| Compound | Space group | Method | Remark | Result |
|---|---|---|---|---|
| SnSi₄ | I-4m2 | DFT-r2SCAN | - | volume of the conventional unit cell 454.0 Å³; number of formula units Z 4 |
| Au3AlGa2Te6 | Cm | PET-MAD-S 1.6 (machine-learned potential) | - | unit-cell volume (Z = 2) 738.1 Å³ |
| Si | Ia-3 | DFT (LDA) | - | unit-cell volume (16 atoms) 286.0 Å³ |
| Ge3SnO8 | P2/m | DFT-PBEsol | - | unit cell volume 121.2 Å³; number of formula units Z 1; volume per atom 10.10 Å³ |
| LiCo₃C | Pm-3m | DFT-PBEsol | - | unit-cell volume (5 atoms) 49.70 Å³; volume per atom 9.940 Å³ |
| Cd₄Te₃Se | P-43m | DFT (LDA) | - | volume of the unit cell 252.9 Å³; number of formula units Z 1 |
| cubic Cs₂SnBr₆ | - | DFT-r2SCAN | - | cell volume V (36 atoms) 1324 Å³; volume per atom 36.78 Å³ |
| U₂Ir₂Tl | P4/mbm | DFT-r2SCAN | doubtful | unit cell volume (10 atoms) 214.4 Å³ |
| BaLaRh₂Si₂ | Pmma | r2SCAN+rVV10 | - | volume of the unit cell 299.5 Å³; number of formula units Z 2; volume per atom 24.96 Å³ |
| C₈H₉F₈N₄NiP | P4/nmm | r2SCAN+rVV10 | - | unit-cell volume (Z = 2) 598.3 Å³; volume per atom 9.650 Å³ |
| Y₂Cu₂Al | Cmmm | DFT-r2SCAN | - | volume of the conventional unit cell 202.3 Å³; number of formula units Z 2 |
| Mg4Zn3Cd3Se8Te2 | Cm | SevenNet-l3i5+D3(BJ) (machine-learned potential) | - | unit cell volume (40 atoms) 1078 Å³ |
| CoAl₂ | P2₁/c | DFT-r2SCAN | - | unit cell volume (12 atoms) 151.7 Å³ |
| NaNiPO₄ | Pnma | PBE+U | - | unit-cell volume 343.6 Å³; number of atoms in the cell 28; volume per atom 12.27 Å³ |
| Nd₈AlCr₇O₂₄ | P-1 | r2SCAN+U | - | unit cell volume (40 atoms) 457.6 Å³ |
| LiYCu2As2 | P-3m1 | DFT-r2SCAN | - | unit cell volume 98.34 Å³; number of formula units Z 1 |
| monoclinic Gd2O3 | C2/m | rigid-ion Morse (force field) | - | unit cell volume (Z = 6) 443.6 Å³ |
| CuAu-ordered Ga2AsSb | P-4m2 | r2SCAN+D3(BJ) | - | conventional cell volume (4 atoms) 101.5 Å³ |
| La₄Y₄Sc | I4/mmm | DFT-r2SCAN | - | cell volume 614.1 Å³; number of formula units Z 2 |
| SiTi | I-4m2 | WC | - | unit cell volume (Z = 2) 62.49 Å³ |
| C₁₀H₈Br₂N₂Zn | C2/c | r2SCAN+rVV10 | - | cell volume V 1150 Å³; number of atoms in the cell 92 |
| omega-Nb | P6/mmm | PET-OMat-S (machine-learned potential) | - | volume of the unit cell 56.14 Å³; number of atoms in the cell 3 |
| Ga₂MoO₄(SeO₃)₂ | Pnma | DFT-r2SCAN | - | volume of the conventional unit cell (Z = 4) 799.8 Å³; volume per atom 13.33 Å³ |
| Mg₂LaHg₂ | Fmmm | DFT-r2SCAN | - | unit-cell volume (20 atoms) 506.0 Å³; volume per atom 25.30 Å³ |
| WSiC2 | Cm | DFT-PBEsol | - | unit cell volume 276.3 Å³; number of atoms in the cell 24; volume per atom 11.51 Å³ |
| ScHfRuNi | F-43m | DFT-PBEsol | - | unit cell volume 253.5 Å³; number of formula units Z 4 |
| NaBe₂F₅ | P321 | r2SCAN+rVV10 | - | unit cell volume (8 atoms) 82.88 Å³ |
| RuCo2Ni2RhAl6 | Pmm2 | DFT-HSE06 | - | conventional cell volume (12 atoms) 146.7 Å³ |
| B20 PtAl | P213 | MACE-MPA-0 (machine-learned potential) | - | unit cell volume 117.3 Å³; number of formula units Z 4 |
| AgNi₂Cu₂ | Fmm2 | DFT-r2SCAN | - | unit cell volume 245.2 Å³; number of formula units Z 4 |
| Cs2WBr2Cl4 | I4/mmm | r2SCAN+U+rVV10 | - | volume of the conventional unit cell (18 atoms) 562.0 Å³; volume per atom 31.22 Å³ |
| ZrSe2 | R-3m | r2SCAN+D3(BJ) | - | volume of the conventional unit cell (hexagonal axes, Z = 3) 236.0 Å³; volume per atom 26.22 Å³ |